Calculated properties

formula; symmetry; theory; result
TiVP; Pnma; r²SCAN+rVV10; "unit-cell volume (Z = 4) 162.6 Å³; volume per atom 13.55 Å³"
GeSi3C3Sn; Pm; GGA-PBE; unit-cell volume (8 atoms) 125.8 Å³
KVF3; Cmc21; r²SCAN+U; "unit-cell volume 587.2 Å³; number of formula units Z 8"
SrLa2SnO6; R-3; PET-OMat-S (machine-learned potential); unit-cell volume (hexagonal axes, Z = 3) 485.2 Å³
Zr15TaO32; P1; PBE0; "unit-cell volume 560.2 Å³; number of formula units Z 1"
YPd2Al; P63/mmc; OFR2; "unit-cell volume 146.8 Å³; number of atoms in the cell 8"
Y2RhGa3; P63/mmc; GGA-PBEsol; unit-cell volume (12 atoms) 218.7 Å³
V2MoFe; Fm-3m; PET-OMat-S (machine-learned potential); "unit-cell volume 210.0 Å³; number of formula units Z 4"
SrNiAsH2; P63/mmc; r²SCAN; "unit-cell volume (10 atoms) 134.8 Å³; volume per atom 13.48 Å³"
Sr16Cu7FeO28; P1; r²SCAN+U; "unit-cell volume (52 atoms) 723.8 Å³; volume per atom 13.92 Å³"
Cs2Mg2PSb; P4mm; vdW-DF-C09; "unit-cell volume 188.3 Å³; number of formula units Z 1"
Ta4Pt4SiGe3; Pm; GGA-PBEsol; "unit-cell volume 186.5 Å³; number of formula units Z 1"
Ba2PdH4; Pnma; r²SCAN+rVV10; unit-cell volume (28 atoms) 486.6 Å³
HfIr2; Cmmm; MACE-MPA-0 (machine-learned potential); "unit-cell volume 195.5 Å³; number of formula units Z 4"
ordered K2Sn0.5Si0.5O3; P21/m; DFT-LDA; "unit-cell volume 359.2 Å³; number of atoms in the cell 24"
BeZnS2; P3m1; GGA-PBEsol; "unit-cell volume 66.74 Å³; number of atoms in the cell 4; volume per atom 16.69 Å³"
Mn3CrO6; Ibca; r²SCAN+U; "unit-cell volume (80 atoms) 833.6 Å³; volume per atom 10.42 Å³"
Yb2CdS4; Fd-3m; RPBE; unit-cell volume (Z = 8) 1463 Å³
Ra3SnSi3Se; Cm; r²SCAN+rVV10; unit-cell volume (64 atoms) 2172 Å³
RbZnAs; P-6m2; r²SCAN+rVV10; unit-cell volume (3 atoms) 83.31 Å³
CsKSiF6; F-43m; GGA-PBE; unit-cell volume (Z = 4) 698.4 Å³
V7Cr; P-4m2; r²SCAN+rVV10; "unit-cell volume 105.1 Å³; number of atoms in the cell 8"
LiMnAs; P4/nmm; GGA-PBE; unit-cell volume (Z = 2) 100.6 Å³
K2AcLaS4; P2/m; r²SCAN; "unit-cell volume 241.8 Å³; number of atoms in the cell 8"
Zn5S2Se2Te; P-1; GGA-PBEsol; "unit-cell volume 186.5 Å³; number of formula units Z 1"
MgNb2Ni3; P4/mmm; HSE; "unit-cell volume 82.73 Å³; number of atoms in the cell 6"
TaTi3Se8; P-3m1; DFT-LDA; "unit-cell volume 239.9 Å³; number of formula units Z 1; volume per atom 19.99 Å³"
PtHg2; P4/mmm; PBE+D3; "unit-cell volume 66.60 Å³; number of formula units Z 1; volume per atom 22.20 Å³"
Li2ZnSiTe4; I-4; r²SCAN; unit-cell volume (16 atoms) 469.2 Å³
Al4NPSb2; R3m; MACE-MPA-0 (machine-learned potential); "unit-cell volume (hexagonal axes) 523.6 Å³; number of formula units Z 3"
Ti2MnGa; P4/mmm; r²SCAN; unit-cell volume (4 atoms) 56.84 Å³
scheelite-type CaZnF4; -; r²SCAN; "unit-cell volume 303.6 Å³; number of atoms in the cell 24"